DFT results

At the r2SCAN+rVV10 level, C12H34Cl2N4O2P2Pt (space group P-1) shows an electron mass 5° off the [101] direction of 1.5 m₀, an electron mass 16° off the [1−1−1] direction of 3.7 m₀ and an electron mass 2° off the [110] direction of 13 m₀.
According to r²SCAN, monoclinic K2WO4 (space group C2/m) has an electron effective mass along b of 0.54 m₀, a me* at 7° from the (100) plane normal of 0.61 m₀ and an effective mass mn* for electrons 7° away from the c axis of 0.74 m₀.
According to r2SCAN+rVV10, monoclinic InGaBr4 (space group P2/c) has an effective electron mass at 3° to the ab-plane normal of 0.50 m₀, an electron effective mass along b of 0.80 m₀ and an effective mass of electrons at an angle of 3° to the crystallographic a axis of 0.91 m₀.